| formula | space group | case | theory | theoretical bandgap after full sodium extraction [eV] |
|---|---|---|---|---|
| Na5Mn24O48 | P4/m, No. 83 | element: Na | r2SCAN+U | 1.87 |